Computed values

[r2SCAN meta-GGA] rhombohedral LaY2MgAu4 [R-3m]: unscreened Drude plasma frequency ħω_p = 3.44 eV, lowest of the three principal unscreened plasma energies = 3.31 eV, lowest plasmon energy ħω_pl = 11.90 eV, −ε1/ε2 at 633 nm = 0.94, solar absorptance of an opaque sample = 36 %, T_vis of a 10 nm film = 39 %
[HSE06 hybrid DFT] CmI3 [R-3]: theoretical band-gap energy = 3.76 eV